Calculated properties

Hg4TeS3 (space group Pmn21) was studied in HSE06+D3, where its calculated minimum direct energy gap equals 0.34 eV, its calculated Eg^SOC equals 0.27 eV, its D_calc equals 7.93 g/cm^3 and its signed distance to the hull of all other phases (positive above) equals 22 meV per atom. Ni₃MnCr₂(PO₄)₆ (space group #146) was studied in r2SCAN+U, where its average Bader volume per Ni atom equals 8.2 Å^3, its average Bader volume per Mn atom equals 6.7 Å^3, its average Bader volume per Cr atom equals 8.5 Å^3, its average Bader volume per P atom equals 2.8 Å^3 and its average Bader volume per O atom equals 14.3 Å^3. BaPmAgTe₃ (space group #63) was studied in r2SCAN+rVV10, where its Ag-site Vzz equals 1.52 ×10²¹ V/m², its EFG asymmetry (Ag) equals 0.76, its Ba-site Vzz equals -2.98 ×10²¹ V/m², its EFG asymmetry (Ba) equals 0.06, its magnitude of the Ba quadrupole coupling constant equals 17.0 MHz and its highest nuclear quadrupole resonance frequency of barium equals 8.52 MHz. Within DFT (r2SCAN), YPtGe₂ (space group #63) is found to have a Pt–Ge nearest-neighbor distance of 2.42 Å and an Y–Ge nearest-neighbor distance of 3.17 Å. Within r2SCAN+rVV10, tetragonal lead(II) tellurite is found to have a shear modulus of 25 GPa and a Young's modulus of 64 GPa. AuCu₃Sn₄ (space group #12) was studied in DFT (r2SCAN), where its volume equals 20 A^3/atom. Sr₂NiRh₃Ga₄ (space group #115) was studied in DFT (r2SCAN), where its absorptive part of the interband relative permittivity at 0.5 eV equals 72, its absorptive part of the interband relative permittivity at 0.75 eV equals 62, its absorptive part of the interband relative permittivity at 1 eV equals 45, its absorptive part of the interband relative permittivity at 1.25 eV equals 33, its absorptive part of the interband relative permittivity at 1.5 eV equals 24 and its absorptive part of the interband relative permittivity at 2 eV equals 15. MnAu₄Bi (space group #123) was studied in DFT (r2SCAN), where its absorptive part of the interband relative permittivity at 3 eV equals 13 and its absorptive part of the interband relative permittivity at 5 eV equals 6.7.